KLaTi2O6 in Amm2 | LDA | unit cell volume (Z = 2): 229.7 Å³
PtPbBiO₆ in P312, trigonal | vdW-DF3-opt2 | unit cell volume (9 atoms): 127.3 Å³
Cu₂HgSnTe₃S in Cm, monoclinic | r2SCAN+rVV10 | unit-cell volume (16 atoms): 437.8 Å³
MgAu2F8 in C2/m | SevenNet-l3i5+D3(BJ) (machine-learned potential) | cell volume V: 311.3 Å³ | number of atoms in the cell: 22
ordered Sn₀.₂₅Si₀.₇₅Se₂ in C2, monoclinic | MACE-MPA-0 (machine-learned potential) | conventional cell volume (24 atoms): 694.5 Å³
zirconium difluoride (ZrF₂) in R3m, rhombohedral | HSE06+D3 | cell volume (hexagonal axes): 125.5 Å³ | number of atoms in the cell: 9
Y7As3Te3Cl6 in Cm | r2SCAN+rVV10 | unit cell volume: 1150 Å³ | number of atoms in the cell: 38 | volume per atom: 30.26 Å³
Ga₂SnSe₃ in P3m1, trigonal | r2SCAN | cell volume (Z = 1): 171.5 Å³
K₂FeSe₂O₆ in R3̄m, rhombohedral | PBE+U | unit cell volume (hexagonal axes): 525.7 Å³ | number of formula units Z: 3
potassium carbonate (K₂CO₃) in Pmmn, orthorhombic | r2SCAN | unit cell volume: 209.6 Å³ | number of atoms in the cell: 12
FeAg₂CuO₄ in P2/m, monoclinic | MACE-MPA-0 (machine-learned potential) | unit cell volume (Z = 1): 100.8 Å³
Zr2Co2Au in Immm | r2SCAN (remark: doubtful: the cells may be in different spin or electronic states, so their differences needn't come from the stated change) | conventional cell volume (Z = 2): 164.8 Å³
La₂B₃C in Imm2, orthorhombic | HSE06 | unit cell volume: 153.1 Å³ | number of atoms in the cell: 12
AuAg₃ in Pmmn, orthorhombic | PBEsol | cell volume V: 133.7 Å³ | number of atoms in the cell: 8
zinc sulfide (ZnS) in P6₃/mmc, hexagonal | vdW-DF-cx | unit cell volume (4 atoms): 64.72 Å³
Cs₂InBiI₆ in Fm3̄m, cubic | r2SCAN-L | unit cell volume: 1993 Å³ | number of formula units Z: 4
Ta₂CAs in R3m, rhombohedral | r2SCAN | volume of the conventional unit cell (hexagonal axes, Z = 3): 169.5 Å³
La₃BiO₆ in R3̄, rhombohedral | r2SCAN | volume of the unit cell (hexagonal axes, Z = 6): 1088 Å³
Cs₂LiFeCl₆ in Fm3̄m, cubic | r2SCAN (remark: not the ground state) | unit-cell volume: 1039 Å³ | number of formula units Z: 4
CdIn2S4 in Fd-3m | r2SCAN | unit cell volume (56 atoms): 1301 Å³ | volume per atom: 23.24 Å³
AuGaGe in F4̄3m, cubic | r2SCAN | cell volume V: 234.1 Å³ | number of formula units Z: 4 | volume per atom: 19.51 Å³
VCrFe in P4/nmm, tetragonal | TM (remark: doubtful) | unit cell volume: 70.27 Å³ | number of atoms in the cell: 6 | volume per atom: 11.71 Å³
Al₃Sb₂As in I4̄m2, tetragonal | PET-MAD-S 1.6 (machine-learned potential) | unit cell volume: 326.9 Å³ | number of atoms in the cell: 12
AgPd in P3m1, trigonal | HSEsol+SOC | conventional cell volume (4 atoms): 62.11 Å³
La₂V₅Sb₃ in Cmcm, orthorhombic | r2SCAN+rVV10 | cell volume: 886.0 Å³ | number of formula units Z: 4
Hg₂OBr₂ in P1̄, triclinic | HSE06 | volume of the conventional unit cell: 314.8 Å³ | number of atoms in the cell: 10
CaCu2O2 in P41212 | r2SCAN | unit cell volume: 279.4 Å³ | number of atoms in the cell: 20
Al₃GaN₂As₂ in Cmm2, orthorhombic | r2SCAN | cell volume: 253.6 Å³ | number of formula units Z: 2 | volume per atom: 15.85 Å³
HgInGaTe4 in Aem2 | PBEsol | unit cell volume (28 atoms): 910.7 Å³
VCr₃Rh₂₀ in Fmm2, orthorhombic | r2SCAN+rVV10 | volume of the unit cell: 1272 Å³ | number of formula units Z: 4
Bi2InSbTe6 in Cm | LDA | unit cell volume: 635.1 Å³ | number of atoms in the cell: 20
CsRbCd₂Sb₂ in P3̄m1, trigonal | r2SCAN+rVV10 | unit-cell volume: 228.0 Å³ | number of atoms in the cell: 6